First-principles data

| crystal | symmetry | system | functional | remark | result |
|---|---|---|---|---|---|
| CaZnOS | P63mc | Rb on Ca's site | the study of a defect (r2SCAN, along one configuration coordinate) | - | full width at half-maximum (FWHM) of the defect-related PL band at room temperature 0.48 eV; total Huang-Rhys (HR) factor of the defect centre 19.4 |
| Cu2BeSiS4 | I-42m | - | DFT-r2SCAN | - | Cu RMS displacement per axis at 0 K 0.050 Å; Be RMS displacement per axis at 0 K 0.070 Å; Si RMS displacement per axis at 0 K 0.047 Å; S RMS displacement per axis at 0 K 0.048 Å |
| Na3Fe(BO3)(PO4) | P21/m | - | r2SCAN+U | - | average QTAIM atomic volume of Na 8.6 Å^3; average QTAIM atomic volume of Fe 7.9 Å^3; average QTAIM atomic volume of B 1.8 Å^3; average QTAIM atomic volume of P 2.8 Å^3; average QTAIM atomic volume of O 16.2 Å^3 |
| SrHg (111)/Hf2N2S (0001) | - | - | r2SCAN+rVV10 with HSE06 band edges | this method failed a lab check: a barrier's change between two metals on one substrate | n-type SBH -0.116 eV; p-type SBH 1.87 eV |
| pyrochlore Bi2Sn2O7 | Fd-3m | holes | HSE06 with spin–orbit coupling | - | absolute Seebeck coefficient S(T = 300 K) at doping level N = 1e+18 cm⁻³ 808 uV/K; absolute Seebeck coefficient S(T = 300 K) at doping level N = 1e+19 cm⁻³ 609 uV/K; absolute Seebeck coefficient S(T = 300 K) at doping level N = 1e+20 cm⁻³ 411 uV/K; absolute Seebeck coefficient S(T = 300 K) at doping level N = 1e+21 cm⁻³ 211 uV/K |
| strontium niobium nitride Sr5NbN5 | Pbcm | - | DFT-r2SCAN | - | magnetization M 0.00 μB per atom |
| tantalum diselenide/ML tungsten diselenide contact | - | - | r2SCAN+rVV10 | - | W_ad (unrelaxed) 0.306 J/m^2; interface distance d 3.44 Å; contact work function 5.62 eV; vacuum-level shift ΔE_vac upon sheet adsorption -0.316 eV |
| TiInSeS | R3m | lattice fixed to that of ZrInSeS | DFT-PBEsol | - | average nearest-neighbor distance ⟨d_NN⟩ 2.686 Å; avg. NN distance at the Ti site (6 neighbors) 2.531 Å |